Li2SiO3 (C2/m)
functional: r2SCAN, harmonic
ratio of the lowest phonon gap's upper edge to its lower (1 if there is no gap) by r2SCAN: 1
zero-point energy by r2SCAN: 91.7 meV per atom
vibrational entropy at 298 K by r2SCAN: 63.6 J/(mol K)
experiment: Li2SiO3 (Cmc21): standard entropy 19.08 cal/(mol K) (298 K)

Al$_2$GaMn (I4/mmm)
functional: r2SCAN, harmonic
ratio of the lowest phonon gap's upper edge to its lower (1 if there is no gap) by r2SCAN: 1
zero-point energy by r2SCAN: 39.0 meV per atom
vibrational entropy at 298 K by r2SCAN: 111.2 J/(mol K)

rocksalt ZnO
functional: r2SCAN, harmonic
ratio of the lowest phonon gap's upper edge to its lower (1 if there is no gap) by r2SCAN: 1
zero-point energy by r2SCAN: 50.1 meV per atom
vibrational entropy at 298 K by r2SCAN: 46.8 J/(mol K)
experiment: ZnO (P63mc): standard entropy 43.64 J/(mol K) (single crystal, 298.15 K, calorimetry)

Sr3LaTi4N8 (Cmm2)
functional: r2SCAN, harmonic
ratio of the lowest phonon gap's upper edge to its lower (1 if there is no gap) by r2SCAN: 1
zero-point energy by r2SCAN: 61.8 meV per atom
vibrational entropy at 298 K by r2SCAN: 341 J/(mol K)

CsAgSe (Cmcm), element: Ag
functional: r2SCAN+rVV10, harmonic
ratio of the lowest phonon gap's upper edge to its lower (1 if there is no gap) by r2SCAN: 1.39
zero-point energy by r2SCAN: 17.0 meV per atom
vibrational entropy at 298 K by r2SCAN: 154.5 J/(mol K)
mean frequency of Ag's vibrations by r2SCAN: 89 cm⁻¹
mean force constant of Ag by r2SCAN with dispersion forces: 86 N/m

Sn$_3$Sc$_7$N$_2$ (I4/mmm)
functional: r2SCAN, harmonic
ratio of the lowest phonon gap's upper edge to its lower (1 if there is no gap) by r2SCAN: 1.11
zero-point energy by r2SCAN: 42.4 meV per atom
vibrational entropy at 298 K by r2SCAN: 330 J/(mol K)

Cu$_3$Si (P6$_3$/mmc)
functional: r2SCAN, harmonic
ratio of the lowest phonon gap's upper edge to its lower (1 if there is no gap) by r2SCAN: 1
zero-point energy by r2SCAN: 34.0 meV per atom
vibrational entropy at 298 K by r2SCAN: 123.6 J/(mol K)

Cu$_4$MgY (F$\bar{4}$3m)
functional: r2SCAN, harmonic
ratio of the lowest phonon gap's upper edge to its lower (1 if there is no gap) by r2SCAN: 1
zero-point energy by r2SCAN: 29.7 meV per atom
vibrational entropy at 298 K by r2SCAN: 201.6 J/(mol K)

SnZnCuAgTe$_4$ (I$\bar{4}$), element: Cu
functional: r2SCAN, harmonic
ratio of the lowest phonon gap's upper edge to its lower (1 if there is no gap) by r2SCAN: 1.09
zero-point energy by r2SCAN: 20.8 meV per atom
vibrational entropy at 298 K by r2SCAN: 354.4 J/(mol K)
mean frequency of Cu's vibrations by r2SCAN: 115 cm⁻¹
mean force constant of Cu by r2SCAN: 57 N/m
root-mean-square displacement of Cu along one axis at 0 K by r2SCAN: 0.0542 Å

zincblende AlAs (F$\bar{4}$3m)
functional: r2SCAN, harmonic
ratio of the lowest phonon gap's upper edge to its lower (1 if there is no gap) by r2SCAN: 1.51
zero-point energy by r2SCAN: 44.6 meV per atom
vibrational entropy at 298 K by r2SCAN: 53.0 J/(mol K)
experiment: standard entropy 60.2 J/(mol K) (cubic, 298 K)

Cs$_2$SbH (I4mm)
functional: r2SCAN+rVV10, harmonic
ratio of the lowest phonon gap's upper edge to its lower (1 if there is no gap) by r2SCAN: 2.96
zero-point energy by r2SCAN: 43.7 meV per atom
vibrational entropy at 298 K by r2SCAN: 198.8 J/(mol K)

Ca3Ga2N4 (I41/acd)
functional: r2SCAN, harmonic
ratio of the lowest phonon gap's upper edge to its lower (1 if there is no gap) by r2SCAN: 1
zero-point energy by r2SCAN: 59.9 meV per atom
vibrational entropy at 298 K by r2SCAN: 192.6 J/(mol K)